DFT results

Task: estimate the r2SCAN+SOC result for conduction electrons in Sr2Ca2As2O in I4/mmm.
Answer: maximum S²σ/τ at room temperature 2.8 ×10¹⁰ W/(m K² s), maximum S²σ/τ at 600 K 7.5 ×10¹⁰ W/(m K² s) and maximum S²σ/τ at 900 K 13 ×10¹⁰ W/(m K² s)

Task: estimate the r2SCAN+SOC result for conduction electrons in Cu2ZrTe3 in C2/m (remark: The undoped crystal's own electrons and holes change the coefficient by 10 μV/K or more up to 10²⁰ per cm³ at 300 K, up to 10²⁰ at 600 K and up to 10²⁰ at 900 K, and the second set's often at heavier doping and lower temperature too. Those values hang on the overlap, and on giving electrons and holes the same relaxation time. r2SCAN can close a real gap. HSE06 gives these bands a gap of 0.19 eV).
Answer: maximum S²σ/τ at room temperature 6.7 ×10¹⁰ W/(m K² s), maximum S²σ/τ at 600 K 12 ×10¹⁰ W/(m K² s) and maximum S²σ/τ at 900 K 16 ×10¹⁰ W/(m K² s)

Q: What does r2SCAN+SOC give for p-type carriers in PbS3 in P2_1/m (remark: The undoped crystal's own electrons and holes change the coefficient by 10 μV/K or more up to 10¹⁸ per cm³ at 600 K and up to 10¹⁹ at 900 K, and the second set's often at heavier doping and lower temperature too. Those values hang on the gap, and on giving electrons and holes the same relaxation time. r2SCAN usually makes a gap too narrow. HSE06 gives these bands a gap of 0.60 eV)?
A: The maximum S²σ/τ at room temperature is 3.9 ×10¹⁰ W/(m K² s), the maximum S²σ/τ at 600 K is 11 ×10¹⁰ W/(m K² s) and the maximum S²σ/τ at 900 K is 22 ×10¹⁰ W/(m K² s).

Task: estimate the r2SCAN+SOC result for holes in Li10B14O25Cl2 in F23 (remark: The holes are so heavy that they may hop rather than move in bands, which the calculation assumes).
Answer: maximum S²σ/τ at room temperature 15 ×10¹⁰ W/(m K² s), maximum S²σ/τ at 600 K 13 ×10¹⁰ W/(m K² s) and maximum S²σ/τ at 900 K 11 ×10¹⁰ W/(m K² s)

Q: What does HSE06+SOC give for conduction electrons in Ba4ZrN4 in P-1?
A: The maximum S²σ/τ at room temperature is 8.2 ×10¹⁰ W/(m K² s), the maximum S²σ/τ at 600 K is 17 ×10¹⁰ W/(m K² s) and the maximum S²σ/τ at 900 K is 23 ×10¹⁰ W/(m K² s).

Q: What does HSE06+SOC give for electrons in Sr3Ta2O8 in R-3m?
A: The maximum S²σ/τ at room temperature is 2.8 ×10¹⁰ W/(m K² s), the maximum S²σ/τ at 600 K is 7.6 ×10¹⁰ W/(m K² s) and the maximum S²σ/τ at 900 K is 14 ×10¹⁰ W/(m K² s).

Task: estimate the r2SCAN+SOC result for conduction electrons in TaN (tantalum mononitride) in I4_1md (remark: The undoped crystal's own electrons and holes change the coefficient by 10 μV/K or more up to 10¹⁸ per cm³ at 600 K and up to 10¹⁹ at 900 K, and the second set's often at heavier doping and lower temperature too. Those values, of which some even have their sign reversed, hang on the gap, and on giving electrons and holes the same relaxation time. r2SCAN usually makes a gap too narrow. HSE06 gives these bands a gap of 0.75 eV).
Answer: maximum S²σ/τ at room temperature 22 ×10¹⁰ W/(m K² s), maximum S²σ/τ at 600 K 79 ×10¹⁰ W/(m K² s) and maximum S²σ/τ at 900 K 140 ×10¹⁰ W/(m K² s)

Q: What does r2SCAN+SOC give for electrons in β-BaZn2As2 in I4/mmm (remark: The undoped crystal's own electrons and holes change the coefficient by 10 μV/K or more up to 10¹⁹ per cm³ at 300 K, up to 10¹⁹ at 600 K and up to 10²⁰ at 900 K, and the second set's often at heavier doping and lower temperature too. Those values hang on the overlap, and on giving electrons and holes the same relaxation time. r2SCAN can close a real gap. HSE06 gives these bands a gap of 0.27 eV)?
A: The maximum S²σ/τ at room temperature is 2.7 ×10¹⁰ W/(m K² s), the maximum S²σ/τ at 600 K is 7.2 ×10¹⁰ W/(m K² s) and the maximum S²σ/τ at 900 K is 13 ×10¹⁰ W/(m K² s).

Q: What does r2SCAN+SOC give for conduction electrons in chalcopyrite lithium indium telluride in I-42d?
A: The maximum S²σ/τ at room temperature is 11 ×10¹⁰ W/(m K² s), the maximum S²σ/τ at 600 K is 31 ×10¹⁰ W/(m K² s) and the maximum S²σ/τ at 900 K is 47 ×10¹⁰ W/(m K² s).

Task: estimate the r2SCAN+SOC result for conduction electrons in Sr2ZnHfS5 in Cmc2_1.
Answer: maximum S²σ/τ at room temperature 7.3 ×10¹⁰ W/(m K² s), maximum S²σ/τ at 600 K 16 ×10¹⁰ W/(m K² s) and maximum S²σ/τ at 900 K 23 ×10¹⁰ W/(m K² s)

Task: estimate the HSE06+SOC result for conduction electrons in K2Zn(H2P2O7)2·2H2O in P-1.
Answer: maximum S²σ/τ at room temperature 3.0 ×10¹⁰ W/(m K² s), maximum S²σ/τ at 600 K 8.4 ×10¹⁰ W/(m K² s) and maximum S²σ/τ at 900 K 15 ×10¹⁰ W/(m K² s)

Task: estimate the HSE06+SOC result for p-type carriers in TiSn7O16 in Immm.
Answer: maximum S²σ/τ at room temperature 4.8 ×10¹⁰ W/(m K² s), maximum S²σ/τ at 600 K 12 ×10¹⁰ W/(m K² s) and maximum S²σ/τ at 900 K 16 ×10¹⁰ W/(m K² s)

Q: What does HSE06+SOC give for conduction electrons in half-Heusler CaAuBi?
A: The maximum S²σ/τ at room temperature is 9.8 ×10¹⁰ W/(m K² s), the maximum S²σ/τ at 600 K is 29 ×10¹⁰ W/(m K² s) and the maximum S²σ/τ at 900 K is 52 ×10¹⁰ W/(m K² s).

Q: What does r2SCAN+SOC give for conduction electrons in Mg2OS in Pmmn?
A: The maximum S²σ/τ at room temperature is 4.7 ×10¹⁰ W/(m K² s), the maximum S²σ/τ at 600 K is 17 ×10¹⁰ W/(m K² s) and the maximum S²σ/τ at 900 K is 37 ×10¹⁰ W/(m K² s).

Task: estimate the r2SCAN+SOC result for conduction electrons in Sr(OH)Cl (strontium hydroxide chloride) in P6_3mc.
Answer: maximum S²σ/τ at room temperature 2.7 ×10¹⁰ W/(m K² s), maximum S²σ/τ at 600 K 7.2 ×10¹⁰ W/(m K² s) and maximum S²σ/τ at 900 K 14 ×10¹⁰ W/(m K² s)

Task: estimate the HSE06+SOC result for p-type carriers in LaZnSn in P6_3/mmc.
Answer: maximum S²σ/τ at 600 K 0.17 ×10¹⁰ W/(m K² s)

Task: estimate the HSE06+SOC result for electrons in (H3O)LiSO4 in Pna21.
Answer: maximum S²σ/τ at 600 K 8.9 ×10¹⁰ W/(m K² s) and maximum S²σ/τ at 900 K 17 ×10¹⁰ W/(m K² s)

Q: What does r2SCAN+SOC give for conduction electrons in BaSb2F12 (barium hexafluoroantimonate) in P-1?
A: The maximum S²σ/τ at room temperature is 3.6 ×10¹⁰ W/(m K² s), the maximum S²σ/τ at 600 K is 9.5 ×10¹⁰ W/(m K² s) and the maximum S²σ/τ at 900 K is 15 ×10¹⁰ W/(m K² s).

Task: estimate the HSE06+SOC result for p-type carriers in Sr2CaBi2 in P-3m1.
Answer: maximum S²σ/τ at room temperature 4.8 ×10¹⁰ W/(m K² s), maximum S²σ/τ at 600 K 12 ×10¹⁰ W/(m K² s) and maximum S²σ/τ at 900 K 19 ×10¹⁰ W/(m K² s)

Q: What does HSE06+SOC give for electrons in NbO2 in P21/c?
A: The maximum S²σ/τ at room temperature is 12 ×10¹⁰ W/(m K² s), the maximum S²σ/τ at 600 K is 38 ×10¹⁰ W/(m K² s) and the maximum S²σ/τ at 900 K is 67 ×10¹⁰ W/(m K² s).

Q: What does r2SCAN+SOC give for p-type carriers in BaDy2PdO5 in P4/mbm?
A: The maximum S²σ/τ at room temperature is 29 ×10¹⁰ W/(m K² s), the maximum S²σ/τ at 600 K is 42 ×10¹⁰ W/(m K² s) and the maximum S²σ/τ at 900 K is 45 ×10¹⁰ W/(m K² s).

Q: What does r2SCAN+SOC give for conduction electrons in Ba3Sc2S6 in I4/mmm?
A: The maximum S²σ/τ at room temperature is 4.9 ×10¹⁰ W/(m K² s), the maximum S²σ/τ at 600 K is 9.5 ×10¹⁰ W/(m K² s) and the maximum S²σ/τ at 900 K is 15 ×10¹⁰ W/(m K² s).

Task: estimate the HSE06+SOC result for electrons in TlH5P2O8 in C2/c.
Answer: maximum S²σ/τ at room temperature 6.6 ×10¹⁰ W/(m K² s), maximum S²σ/τ at 600 K 8.6 ×10¹⁰ W/(m K² s) and maximum S²σ/τ at 900 K 7.8 ×10¹⁰ W/(m K² s)

Task: estimate the r2SCAN+SOC result for p-type carriers in NaBa4Bi3O12 in Im-3m (remark: The undoped crystal's own electrons and holes change the coefficient by 10 μV/K or more up to 10¹⁸ per cm³ at 900 K, and the second set's often at heavier doping and lower temperature too. Those values hang on the gap, and on giving electrons and holes the same relaxation time. r2SCAN usually makes a gap too narrow. HSE06 gives these bands a gap of 2.13 eV).
Answer: maximum S²σ/τ at room temperature 25 ×10¹⁰ W/(m K² s), maximum S²σ/τ at 600 K 38 ×10¹⁰ W/(m K² s) and maximum S²σ/τ at 900 K 39 ×10¹⁰ W/(m K² s)